Formula; Symmetry; Theory; S_vib at 50 K [J/(mol K)]; S_vib at 100 K [J/(mol K)]; S_vib at 200 K [J/(mol K)]; S_vib at 298 K [J/(mol K)]; S_vib at 600 K [J/(mol K)]; S_vib at 1000 K [J/(mol K)]
vanadium(II) bromide (VBr2); P-3m1, No. 164; r2SCAN+U+rVV10; 13.5; 40.5; 82.2; 109.8; 160.8; 198.9